{"compound": "Lu2Si2O7", "space_group": "C2/m", "method": "PBE", "unit cell volume [Å³]": 283.6, "number of formula units Z": 2}
{"compound": "CSi11", "space_group": "P3m1", "method": "r²SCAN+SOC", "unit cell volume (Z = 1) [Å³]": 222.7}
{"compound": "GeS2", "space_group": "P21/c", "method": "SCAN+rVV10", "unit cell volume (12 atoms) [Å³]": 286.7, "volume per atom [Å³]": 23.89}
{"compound": "Nb2AgC", "space_group": "R-3m", "method": "SevenNet-0 (machine-learned potential)", "unit cell volume (hexagonal axes) [Å³]": 190.2, "number of formula units Z": 3}